| formula | space group | case | measured | functional | calculated band gap [eV] |
|---|---|---|---|---|---|
| rhombohedral LaCuO₃ | - | -3% [0001] uniaxial strain, lateral dimensions fixed | - | HSE06 hybrid DFT | 0.0 |
| WCuAl2 | I4/mmm | - | - | HSE06 hybrid DFT | 0.0 |
| NaLu(SO4)2 | P21/m | - | - | HSE06 hybrid DFT | 7.8 |
| TiNbIrPt | Pmmm | - | - | r2SCAN meta-GGA | 0.0 |
| Ti₃VO₈ | Pm | - | - | PBEsol+DMFT | 0.6 |
| Cu₂Fe₂Co₂SnGe₃ | Pmm2 | - | - | DFT (PBEsol) | 0.0 |
| Li₇TaO₆ | R3 | (10-10) plane strained biaxially by +0.5% | - | GW (G0W0 from r²SCAN) | 7.0 |
| ludwigite Ni₅SnO₄(BO₃)₂ | - | - | - | HSE06 hybrid DFT | 4.3 |
| CrRh | P4/mmm | - | - | r²SCAN+rVV10 | 0.0 |
| CuCoHfS4 | Imma | - | - | HSE06 hybrid DFT | 1.1 |
| bismuth trioxide (Bi₂O₃) | P6₃mc | - | Bi2O3 (α, monoclinic, P21/c): band gap = 2.85 eV | HSE06 hybrid DFT | 2.5 |
| PbZn₂SeTe₂ | P3m1 | - | - | vdW-DF-cx | 0.6 |
| manganese molybdate (MnMoO₄) | Cmcm | - | - | HSE06 hybrid DFT | 3.8 |
| Sc₂MgZn₃ | P-3m1 | - | - | r2SCAN meta-GGA | 0.0 |
| Pt3S4 | R-3m | at 1 GPa | - | r2SCAN meta-GGA | 0.0 |
| In5Te3 | Cmcm | - | - | HSE06 hybrid DFT | 0.0 |
| NiPd₆Zn₅ | Cmmm | - | - | r2SCAN meta-GGA | 0.0 |
| SrCa2NAs | P4/mmm | - | - | HSE06 hybrid DFT | 1.0 |
| Hf₂ON₂ | P1 | - | - | HSE06 hybrid DFT | 3.1 |
| Ge₂SbTe₂Se | Pm | - | - | MN15-L | 0.0 |
| BeHgS₂ | Pmc2₁ | - | - | AM05 | 1.2 |
| Ti₇GaN₂ | Fm-3m | - | - | HSE06 hybrid DFT | 0.0 |
| LaPb₂ | Cmmm | - | - | HSE06 hybrid DFT | 0.0 |
| CsKNa₂I₄ | P2/m | - | - | HSE06 hybrid DFT | 4.7 |